DFT results

Task: estimate the full matrix elements in PBEsol, on HSE06's bands result for hexagonal ordered Ge₀.₅Si₀.₅ (space group P-6m2, No. 187) (carriers: holes).
Answer: hole mobility from full matrix elements 4200 cm²/(V s)